Q: What does r2SCAN meta-GGA give for Ti3Rh2Pd3 in P-62m?
A: The ratio of absorption cross-section to particle volume for a small sphere suspended in water at wavelengths of 400 to 700 nm is 10 μm²/μm³ and the ratio of absorption cross-section to particle volume for a small sphere suspended in water at wavelengths of 700 to 1350 nm is 4.8 μm²/μm³.

Q: What does r2SCAN meta-GGA give for Nb3BP in Cmcm?
A: The ratio of absorption cross-section to particle volume for a small sphere suspended in water at wavelengths of 400 to 700 nm is 12 μm²/μm³ and the ratio of absorption cross-section to particle volume for a small sphere suspended in water at wavelengths of 700 to 1350 nm is 5.0 μm²/μm³.

Q: What does r2SCAN meta-GGA give for La3Al4Ge2 in C2/m?
A: The ratio of absorption cross-section to particle volume for a small sphere suspended in water at wavelengths of 400 to 700 nm is 15 μm²/μm³ and the ratio of absorption cross-section to particle volume for a small sphere suspended in water at wavelengths of 700 to 1350 nm is 4.5 μm²/μm³.

Q: What does r2SCAN meta-GGA give for Ba2Au3P in Pmm2?
A: The ratio of absorption cross-section to particle volume for a small sphere suspended in water at wavelengths of 400 to 700 nm is 17 μm²/μm³ and the ratio of absorption cross-section to particle volume for a small sphere suspended in water at wavelengths of 700 to 1350 nm is 6.8 μm²/μm³.